* Fe3Pt (Fm-3m): DFT-r2SCAN shear modulus 78.1 GPa, Young's modulus 207 GPa, Poisson ratio 0.33, density 11.6 g/cm³, hydrostatic bulk modulus 199 GPa, universal anisotropy index 0.88
* MoCo2Rh (Ama2, no. 40): DFT-r2SCAN nearest neighbours (Mo–Co) 2.54 Å, nearest neighbours (Mo–Rh) 2.55 Å, nearest neighbours (Co–Rh) 2.56 Å